DFT results

1. LaRh2Si2N (I4/mmm): MS0 V/N 16 Å3/atom